Within r²SCAN, Sr2TmTaO6 [P21/c] (T = 300 K) is found to have a frequency ω at which the normalized cumulative κL of 100 nm grains reaches 50% of 77 cm⁻¹ and a frequency ω at which the normalized cumulative κL of 100 nm grains reaches 90% of 275 cm⁻¹.
Na2GeS3 [P21/c] (T = 300 K) was studied in r²SCAN, where its frequency ω at which the normalized cumulative κL of 100 nm grains reaches 50% equals 40 cm⁻¹ and its frequency ω at which the normalized cumulative κL of 100 nm grains reaches 90% equals 193 cm⁻¹.
Within r²SCAN, CaTeO3 [P21] (at 300 K) is found to have a frequency ω at which the normalized cumulative κL of 100 nm grains reaches 50% of 31 cm⁻¹ and a frequency ω at which the normalized cumulative κL of 100 nm grains reaches 90% of 150 cm⁻¹.
Within r2SCAN+U, CaV(BO3)2 [P-1] (T = 600 K) is found to have a frequency ω at which the normalized cumulative κL of 100 nm grains reaches 50% of 117 cm⁻¹ and a frequency ω at which the normalized cumulative κL of 100 nm grains reaches 90% of 342 cm⁻¹.